r2SCAN+rVV10 gives Ti<sub>2</sub>InN MAX phase a share of sunlight that a flat surface absorbs of 46 %, a plasmonic quality −ε1/ε2 at 633 nm of 0.00 and a reflectance at 633 nm of 54 %.
r²SCAN gives perovskite CaMoO<sub>3</sub> a magnetic moment of 0.00 μB/atom.
r2SCAN+rVV10 predicts that TaMoS4 (R3m) has a density of 5.99 g/cm³, an energy above competing phases of 18 meV/atom, a cohesive energy of 5.53 eV/atom and a states at Fermi level of 0.30 per eV per atom.
r2SCAN with independent particles and HSE06's gap, at 589 nm predicts that double perovskite Ca<sub>3</sub>TeO<sub>6</sub> (gap: HSE06, wavelength: 589, thickness: 500) has a refractive index at 589 nm, if that lies below the direct gap of 1.84 and a birefringence at 589 nm, if that lies below the direct gap of 0.018.
r2SCAN+rVV10 predicts that TlAgSe (#62) has a theoretical band gap of 0.86 eV.
r²SCAN gives KSrFe<sub>4</sub>As<sub>4</sub> (#123) a largest atomic moment of 2.90 μB, a magnetisation of 0.00 T, a size of the spin polarisation at Fermi level of 0.0 % and a lead of parallel spins over the best other order of -239 meV per magnetic atom.
r²SCAN predicts that NaMnPt2O6 (Cmmm) has a formation energy of -1.12 eV/atom.
SCAN gives B1 LaP (remark: doubtful: the gap is so narrow that the bands may be crossed or inverted) a theoretical band gap of 0.10 eV.
PBEsol+DMFT at 600 K gives LiNi<sub>2</sub>SbO<sub>6</sub> (#146) (double counting: following, kelvin: 600) a magnetic ions' share of the states at the poorer edge of the gap by DMFT, taken as 0 if there is no gap or a wide band sets it of 2 %.
r²SCAN predicts that Y2AlSi2 (Immm) has a share of sunlight that a flat surface absorbs of 48 %, a plasmonic quality −ε1/ε2 at 532 nm of 0.00, a reflectance at 532 nm of 51 %, a transmittance of daylight through a film 10 nm thick of 23 % and a contrast of the reflectance between polarisations at 532 nm of 10 points.
r2SCAN+rVV10 predicts that Ba<sub>2</sub>Cd<sub>3</sub>Bi<sub>4</sub> (#64) has a volume of 31.5 Å³/atom.
LDA predicts that a 2D sheet of MgZnPI (+1% uniaxial strain in its plane, at right angles to a shortest lattice vector) has a lowest optical phonon at the zone centre (negative if imaginary) of 28.07 cm⁻¹.
r²SCAN gives Hf<sub>6</sub>CoBi<sub>2</sub> (#189) a magnetic moment of 0.00 μB/atom.
GGA-PBEsol predicts that ordered Ta<sub>0.5</sub>Nb<sub>0.5</sub>Ag (#123) has a resistivity at 300 K of 16.4 μΩ cm.
GGA-PBEsol predicts that zinc-blende AlAs (+4.5% uniaxial strain along [001]) has a lowest optical phonon at the zone centre (negative if imaginary) of 344.5 cm⁻¹.
GGA-PBE gives B1 MgO (+1.5% shear strain between [110] and [001]) an energy relative to the unstrained cell of 0.971 meV/atom and a shear stress of 2.152 GPa.